DFT results

Q: What does r2SCAN give for ZrNb5 (No. 123)?
A: The cell volume V is 113.2 Å³, the number of atoms in the cell is 6 and the volume per atom is 18.87 Å³.

Q: What does MS1 give for NbSbO5 (No. 129)?
A: The volume of the conventional unit cell (14 atoms) is 202.9 Å³.

Task: estimate the r2SCAN result for NaCuCdS2 (No. 156).
Answer: conventional cell volume 100.0 Å³ and number of atoms in the cell 5

Q: What does r2SCAN give for TaCrP (Pnma)?
A: The cell volume is 161.4 Å³ and the number of formula units Z is 4.

Q: What does r2SCAN give for NiAu(CN)3 (No. 11)?
A: The volume of the conventional unit cell is 249.1 Å³ and the number of formula units Z is 2.

Q: What does MACE-MPA-0 (machine-learned potential) give for Ni3Al (No. 225)?
A: The volume of the unit cell is 181.4 Å³ and the number of atoms in the cell is 16.

Task: estimate the r2SCAN result for CsAgF6 (No. 148).
Answer: unit-cell volume (hexagonal axes) 419.0 Å³, number of atoms in the cell 24 and volume per atom 17.46 Å³

Task: estimate the SevenNet-l3i5 (machine-learned potential) result for HgSn3SbP (No. 11).
Answer: volume of the unit cell 348.4 Å³, number of atoms in the cell 12 and volume per atom 29.03 Å³

Task: estimate the MACE-MPA-0 (machine-learned potential) result for Mo4AlSe8 (F-43m).
Answer: unit-cell volume 1083 Å³ and number of formula units Z 4

Q: What does PET-OMat-S (machine-learned potential) give for Zr2Ta3Cr (No. 166)?
A: The unit cell volume (hexagonal axes, 18 atoms) is 343.7 Å³.

Task: estimate the PET-OMat-S (machine-learned potential) result for rocksalt SrO.
Answer: unit-cell volume 140.9 Å³ and number of formula units Z 4

Q: What does LDA give for AgYPd2 (No. 123)?
A: The unit cell volume is 69.27 Å³, the number of formula units Z is 1 and the volume per atom is 17.32 Å³.

Task: estimate the r2SCAN result for Li2AgPuCl6 (R3).
Answer: volume of the conventional unit cell (hexagonal axes, 30 atoms) 698.4 Å³

Task: estimate the PBEsol result for SrMg2Au2Si2 (No. 166).
Answer: unit cell volume (hexagonal axes) 425.1 Å³, number of formula units Z 3 and volume per atom 20.24 Å³

Task: estimate the r2SCAN+rVV10 result for C8H28AgBiBr8N4 (No. 2).
Answer: volume of the conventional unit cell 614.5 Å³ and number of formula units Z 1

Q: What does HSEsol give for Ca2Zn3Al (P63/mmc)?
A: The unit cell volume is 239.1 Å³ and the number of atoms in the cell is 12.

Task: estimate the r2SCAN result for Ta3Ni4Sn4 (I-42m).
Answer: cell volume V 415.8 Å³ and number of formula units Z 2

Q: What does r2SCAN give for Mg4Al3Cr4AsS16 (No. 10)?
A: The volume of the unit cell is 535.1 Å³ and the number of atoms in the cell is 28.

Task: estimate the SCAN result for KMgSbBr6 (No. 149).
Answer: volume of the conventional unit cell 308.2 Å³ and number of atoms in the cell 9

Q: What does HSE06 give for Na2H4InO4I (No. 129)?
A: The volume of the unit cell (Z = 2) is 354.9 Å³ and the volume per atom is 14.79 Å³.

Task: estimate the r2SCAN result for SrSn4As5 (R-3m).
Answer: unit cell volume (hexagonal axes, Z = 3) 747.9 Å³

Task: estimate the r2SCAN+rVV10 result for CsLaZnTe3 (No. 63).
Answer: cell volume (24 atoms) 916.6 Å³ and volume per atom 38.19 Å³

Q: What does PET-OMat-S (machine-learned potential) give for Ni5Zn4Sn (No. 123)?
A: The volume of the conventional unit cell is 128.2 Å³ and the number of formula units Z is 1.

Task: estimate the r2SCAN result for WC-type VN (P-6m2).
Answer: unit cell volume (Z = 1) 17.05 Å³

Q: What does SevenNet-0 (machine-learned potential) give for CsScTe2 (P63/mmc)?
A: The unit cell volume is 296.5 Å³ and the number of atoms in the cell is 8.

Task: estimate the r2SCAN result for CuSiF6 (No. 148).
Answer: cell volume (hexagonal axes) 258.8 Å³, number of atoms in the cell 24 and volume per atom 10.79 Å³

Q: What does r2SCAN give for Mg2Ag3Cd3 (No. 187)?
A: The unit-cell volume (8 atoms) is 151.3 Å³.

Q: What does r2SCAN+rVV10 give for Rb2MgTiO4 (No. 9)?
A: The volume of the unit cell (32 atoms) is 546.2 Å³ and the volume per atom is 17.07 Å³.

Task: estimate the PBE result for MgAl (No. 166).
Answer: volume of the unit cell (hexagonal axes, Z = 3) 118.5 Å³

Q: What does HSE06 give for CsPbBr3 (No. 127)?
A: The unit cell volume (10 atoms) is 412.9 Å³.

Q: What does PET-OMat-S (machine-learned potential) give for InAlPAs (No. 25)?
A: The unit cell volume is 297.5 Å³, the number of formula units Z is 3 and the volume per atom is 24.79 Å³.

Q: What does r2SCAN+U give for NiCr2O7 (P21/c)?
A: The unit cell volume is 584.0 Å³ and the number of atoms in the cell is 40.